DFT results

Crystal  Symmetry  Functional  Result
MgZnTe2  No. 8  MACE-MPA-0 (machine-learned potential)  cell volume 516.8 Å³; number of atoms in the cell 16
Tb3Pt2In3  No. 189  r2SCAN  cell volume (Z = 1) 186.9 Å³